Calculated properties

| compound | symmetry | system | theory | remark | result |
|---|---|---|---|---|---|
| BaCrP2O7 | P-1 | at 300 K | r²SCAN+U | - | lattice thermal conductivity (a) 3.5 W/(m K); lattice thermal conductivity (b) 1.1 W/(m K); lattice thermal conductivity (c) 1.8 W/(m K) |
| AgMgCr₄Se₈ | F4̄3m | calculated at 300 K | DFT-r2SCAN | metallic, and in good metals electrons carry most of the heat; the lattice part leaves out scattering by electrons, so may be too high | lattice thermal conductivity 5.4 W/(m K); isotopically pure lattice thermal conductivity 5.5 W/(m K); lattice thermal conductivity in 100 nm grains 2.6 W/(m K); lattice thermal diffusivity 3.0 mm²/s; isochoric heat capacity 1.78 MJ/(m³ K); heat capacity weighted anharmonic linewidth percent of frequency 1.1 |